Computed values

| formula | symmetry | functional | unit cell volume [Å³] | number of formula units Z | volume per atom [Å³] |
|---|---|---|---|---|---|
| PrCu4Ag | F-43m | r²SCAN | 375.6 | 4 | 15.65 |